CsB3S5 (space group P1, #1), -1.5% uniaxial strain along [100]
functional: HSE06
maximum first-shell Cs–neighbour separation r_max: 4.502 Å
mean transverse normal strain: 0.433 %